[DFT (r2SCAN)] BaAgGe (P-6m2): unit cell volume = 86.79 Å³, number of atoms in the cell = 3
[DFT (LDA)] RbCa4P2As (P4/mmm): unit cell volume (Z = 1) = 256.6 Å³
[DFT-PBEsol] TiCrO3 (R-3): unit cell volume (hexagonal axes, Z = 6) = 293.7 Å³
[DFT (r2SCAN)] K3VO8 (I-42m): unit cell volume (Z = 2) = 341.1 Å³, volume per atom = 14.21 Å³
[hybrid DFT (HSE06)] YCuTl5 (P4/mmm): unit cell volume = 178.5 Å³, number of formula units Z = 1
[PET-MAD-S 1.6+D3(BJ) (machine-learned potential)] Sc4In3AlN8 (Cm): unit cell volume (32 atoms) = 360.0 Å³
[hybrid DFT (HSE06)] Li8Sr3Ca3CuP3N12 (P2_1): unit cell volume = 741.0 Å³, number of atoms in the cell = 60
[hybrid DFT (HSE06)] Cs2TeCl2Br4 (I4/mmm): unit cell volume = 678.2 Å³, number of atoms in the cell = 18, volume per atom = 37.68 Å³